Zr₃Ge₂ [P4/mbm, tetragonal]; DFT (r2SCAN); net magnetic moment 0.00 μB per atom
ordered BeGe₀.₅Si₀.₅As₂ [I-4, tetragonal]; DFT (r2SCAN); net magnetic moment 0.00 μB per atom
PmScSiO₅ [Pbca, orthorhombic]; DFT (r2SCAN) (remark: 4f moments left out); net magnetic moment 0.00 μB per atom
Ba₂HfS₄ [I4/mmm, tetragonal]; DFT (r2SCAN); net magnetic moment 0.00 μB per atom
FePd₄Au [Pmmm, orthorhombic]; v2-sregTM; net magnetic moment 0.69 μB per atom
La₂NiOsO₆ [R-3, rhombohedral]; r2SCAN+U; net magnetic moment 0.00 μB per atom
PuOI [P4/nmm, tetragonal]; DFT (LDA); net magnetic moment 1.67 μB per atom
YbFe₂Ge₂ [I4/mmm, tetragonal]; DFT (r2SCAN); net magnetic moment 1.03 μB per atom
CrGe [P213]; DFT (r2SCAN); net magnetic moment 0.00 μB per atom
GdPd [Cmcm, orthorhombic]; DFT (r2SCAN); net magnetic moment 3.72 μB per atom
MgMn₂(BO₃)₂ [R-3, rhombohedral]; r2SCAN+U; net magnetic moment 0.00 μB per atom
VP₂H₈Br₆ [I4/m, tetragonal]; r2SCAN+rVV10; net magnetic moment 0.06 μB per atom
KGeVSe₃ [P2₁/m, monoclinic]; r2SCAN+rVV10; net magnetic moment 0.33 μB per atom
Ni₂Zn₁₄Si₁₇P₃₁ [P2, monoclinic]; DFT (r2SCAN) (remark: the magnetic order is undecided); net magnetic moment 0.00 μB per atom
PdFe₂B [Cmcm, orthorhombic]; DFT-PBEsol; net magnetic moment 1.07 μB per atom
Li₂Ba₃Pb₅ [Immm, orthorhombic]; DFT (r2SCAN); net magnetic moment 0.00 μB per atom
Ba₂PtZn [Amm2, orthorhombic]; DFT (r2SCAN); net magnetic moment 0.00 μB per atom
KNaEuNbO₅ [P4/nmm, tetragonal]; DFT (r2SCAN); net magnetic moment 0.00 μB per atom
VAl₂ [I4₁/amd, tetragonal]; DFT (r2SCAN); net magnetic moment 0.00 μB per atom
Ta4Nb2Fe7 [R-3m]; DFT (r2SCAN); net magnetic moment 0.00 μB per atom
Nb3ZnN [Cmcm]; DFT (r2SCAN); net magnetic moment 0.00 μB per atom
Ba₂PtNiO₆ [Fm-3m, cubic]; DFT-PBEsol; net magnetic moment 0.40 μB per atom
Sr2MnZrS5 [Cmc21]; DFT (r2SCAN); net magnetic moment 0.00 μB per atom
BiCrCl6 [C2]; rVV10; net magnetic moment 0.38 μB per atom
TiNb₂Te₄Se₂ [R3m, rhombohedral]; r2SCAN+rVV10; net magnetic moment 0.18 μB per atom
Ca₂MnPt₄Ge₃ [P-4m2, tetragonal]; DFT (r2SCAN); net magnetic moment 0.00 μB per atom
CuWO₄ [P-1, triclinic]; r2SCAN+U; net magnetic moment 0.00 μB per atom
Sc3TiFe8 [R3m]; DFT (r2SCAN); net magnetic moment 1.13 μB per atom
IrCo₂Ni₂Al₅ [P4mm, tetragonal]; optB86b-vdW+SOC; net magnetic moment 0.11 μB per atom
PbMg₇Hg₈O₁₆ [C2/m, monoclinic]; r2SCANh; net magnetic moment 0.00 μB per atom
TlAg₂RuBr₈ [P2/m, monoclinic]; r2SCAN+rVV10; net magnetic moment 0.00 μB per atom
Co₃Al₂Ge [Cmmm, orthorhombic]; hybrid DFT (HSE06); net magnetic moment 0.36 μB per atom